Task: estimate the optB88-vdW result for Li2TcI6 (C2/m).
Answer: volume of the unit cell (18 atoms) 594.9 Å³

Q: What does MACE-MPA-0 (machine-learned potential) give for Zr6C2B (P-31m, No. 162)?
A: The volume of the unit cell is 159.2 Å³ and the number of atoms in the cell is 9.

Q: What does DFT (PBE) give for SrCaBr3Cl (R3m)?
A: The volume of the unit cell (hexagonal axes) is 564.0 Å³ and the number of atoms in the cell is 18.

Q: What does r²SCAN+D3(BJ) give for SrYAl3Ga (R3m, No. 160)?
A: The volume of the unit cell (hexagonal axes) is 377.1 Å³ and the number of atoms in the cell is 18.

Q: What does DFT (PBEsol) give for Nb3VO8 (Pm) (remark: doubtful)?
A: The volume of the unit cell (12 atoms) is 144.4 Å³ and the volume per atom is 12.04 Å³.

Q: What does DFT (PBE) give for Sc3InO6 (R3, No. 146)?
A: The volume of the unit cell (hexagonal axes, 30 atoms) is 366.9 Å³.

Q: What does DFT (r2SCAN) give for LiTiPtIn (F-43m, No. 216)?
A: The volume of the unit cell (16 atoms) is 253.3 Å³ and the volume per atom is 15.83 Å³.

Task: estimate the DFT (r2SCAN) result for Y2TcRuBeB3 (Pc).
Answer: volume of the unit cell (16 atoms) 207.4 Å³

Task: estimate the DFT (r2SCAN) result for Ni4TlPb4Bi8 (P21).
Answer: volume of the unit cell (34 atoms) 1005 Å³

Task: estimate the PBEsol+D3(BJ) result for MgAg2I4 (I-42m).
Answer: volume of the unit cell (Z = 2) 469.7 Å³ and volume per atom 33.55 Å³

Q: What does DFT (PBEsol) give for face-centered cubic aluminum?
A: The volume of the unit cell (4 atoms) is 64.58 Å³.

Task: estimate the HISS result for TaTi2Fe (Ama2, No. 40).
Answer: volume of the unit cell 243.2 Å³ and number of atoms in the cell 16

Task: estimate the DFT (PBEsol) result for sodium lanthanum titanate (NaLaTi2O6) (R3, No. 146).
Answer: volume of the unit cell (hexagonal axes) 342.6 Å³ and number of atoms in the cell 30

Task: estimate the DFT-LDA result for Hf3SnO8 (Amm2, No. 38).
Answer: volume of the unit cell (Z = 2) 257.2 Å³

Task: estimate the rSCAN result for ordered GaP0.25As0.75 (P-43m, No. 215).
Answer: volume of the unit cell (8 atoms) 178.3 Å³

Task: estimate the DFT (r2SCAN) result for NaNd2OsO6 (P21/c, No. 14).
Answer: volume of the unit cell 260.6 Å³ and number of atoms in the cell 20